Computed values

DFT-PBEsol run on Cu3Au-type Ir3Nb (remark: without LO-TO splitting) finished: highest optical phonon frequency at Γ = 174 1/cm
r2SCAN+rVV10 run on NaSbTe2 (space group R-3m) (remark: without LO-TO splitting) finished: highest optical phonon frequency at Γ = 169 1/cm
DFT-PBEsol run on L12 Cu3Pd (space group Pm-3m), +1.6% biaxial strain in the (001) plane (remark: without LO-TO splitting) finished: highest optical phonon frequency at Γ = 250 1/cm
PET-OMAD-S (machine-learned potential) run on Al2Ti (space group Cmcm) (remark: without LO-TO splitting) finished: highest optical phonon frequency at Γ = 340 1/cm